## ordered In$_{0.8}$Al$_{0.2}$Sb [I-4, #82]
PW91 results
cell volume (20 atoms): 708.5 Å³

## HfTi2VO8 [P2]
PET-OMat-S (machine-learned potential) results
cell volume (Z = 1): 147.6 Å³

## Nb$_{3}$Au [Cmmm, #65]
r²SCAN results
cell volume (Z = 2): 141.7 Å³

## Ba$_{2}$ZrSnO$_{6}$ [P4/mmm, #123]
r²SCAN results
cell volume: 145.2 Å³
number of atoms in the cell: 10

## Y2In2AlN5 [C2/m]
SevenNet-0+D3(BJ) (machine-learned potential) results
cell volume (Z = 2): 249.0 Å³

## ordered Cd$_{0.2}$Hg$_{0.6}$Zn$_{0.2}$Te [R3m, #160]
PET-OMAD-S (machine-learned potential) results
cell volume (hexagonal axes, 30 atoms): 996.6 Å³
volume per atom: 33.22 Å³

## TiW$_{5}$Tc$_{2}$ [Pn-3m, #224]
r²SCAN results
cell volume: 246.9 Å³
number of formula units Z: 2
volume per atom: 15.43 Å³

## NaCr$_{4}$O$_{2}$N$_{3}$ [R-3m, #166]
r²SCAN results
cell volume (hexagonal axes, Z = 3): 281.4 Å³